{"formula": "BiSc4SnTe2", "sg": "P2/m", "xc": "r2SCAN+rVV10", "electrons per atom (filled shells, Te 5p)": 4.7, "band centre from the Fermi level (filled shells, Te 5p) [eV]": -4.27}
{"formula": "Cu4In2ScTi", "sg": "P4/mmm", "xc": "PET-OMat-S (machine-learned potential)", "lowest optical phonon at the zone centre (negative if imaginary) [cm⁻¹]": 44.34}
{"formula": "AcBr6In2Rb", "sg": "R3", "xc": "r2SCAN+rVV10", "electron mass (in the ab plane) [m_e]": 1.3, "electron mass (along c) [m_e]": 1.2}
{"formula": "h-BN", "sg": "P63/mmc", "case": "two-dimensional structure, thickness 1 layer", "xc": "HSE06+BSE", "binding energy of the lowest direct exciton [eV]": 2.022, "energy of the lowest bright exciton [eV]": 3.596}
{"formula": "BiPd15Y4", "sg": "P4/mmm", "xc": "r²SCAN", "states at the Fermi level [per eV per atom]": 0.24}
{"formula": "Cd2Cl7KRb2", "sg": "I4/mmm", "xc": "r2SCAN+rVV10", "mean Bader charge (Rb) [e]": 0.88, "mean Bader charge (K) [e]": 0.90, "mean Bader charge (Cd) [e]": 1.23, "mean Bader charge (Cl) [e]": -0.73}
{"formula": "Cu6TaTi2", "sg": "P6/mmm", "xc": "r²SCAN", "elastic constant (C11) [GPa]": 303, "elastic constant (C12) [GPa]": 114, "elastic constant (C13) [GPa]": 89.4, "elastic constant (C33) [GPa]": 292, "elastic constant (C44) [GPa]": 49.4}
{"formula": "film of IrO2 on β-Ga2O3(-201)", "xc": "r²SCAN", "interface energy [J/m²]": 1.25}
{"formula": "LaP5", "sg": "P21/m", "xc": "r2SCAN + SOC", "valence spin splitting [meV]": 0.00, "valence spin splitting coefficient α [eV Å]": 0.00, "conduction spin splitting [meV]": 0.00, "conduction spin splitting coefficient α [eV Å]": 0.00}
{"formula": "Au3Ca8Pd2", "sg": "Cmmm", "xc": "r²SCAN", "unscreened plasma energy of free electrons [eV]": 2.65, "least unscreened plasma energy over polarisations [eV]": 2.50, "lowest plasmon [eV]": 10.26, "plasmonic quality −ε1/ε2 at 633 nm": 1.4, "sunlight absorbed by an opaque piece [%]": 34, "daylight through a 10 nm film [%]": 49}
{"formula": "Ba2O5Se", "sg": "I4mm", "xc": "r²SCAN", "hole mass (in the ab plane) [m_e]": 4.3, "hole mass (along c) [m_e]": 25}
{"formula": "CuHfZr4", "sg": "P4/mmm", "xc": "r²SCAN", "bulk modulus [GPa]": 102}